Simulation summary

| compound | space group | system | theory | remark | ω<sub>max</sub>(Γ) [cm^-1] |
|---|---|---|---|---|---|
| Cd<sub>2</sub>AsI | I-42d | at 3 gigapascals | r2SCAN | without LO-TO splitting | 266 |